Ba4Ca2SnGeTe8 in C2/m
functional: HSE06 hybrid DFT
computed minimum direct band gap: 2.187 eV

Sb4S2Se3Te in Pm
functional: rev-vdW-DF2
computed minimum direct band gap: 0.229 eV

C6H2B2Cl2S4 in P-1, pressurized to 2 GPa
functional: B3LYP
computed minimum direct band gap: 4.132 eV

ordered Hf0.5Zr0.5O2 in I-4m2, pressurized to 10 GPa
functional: DD-r2SCANH
computed minimum direct band gap: 7.045 eV

(100) CuGa2AsTe2 surface in I-4m2, d_slab = 4.2 Å
functional: r2SCAN meta-GGA
computed minimum direct band gap: 0.452 eV

RbGaPH in P3m1
functional: DFT (PBEsol)
computed minimum direct band gap: 1.595 eV

Si7C in P-4m2, +1% biaxial strain in (001), no Poisson relaxation
functional: MS1
computed minimum direct band gap: 0.201 eV

Cd3WN4 in I-42m
functional: HSE12s
computed minimum direct band gap: 2.998 eV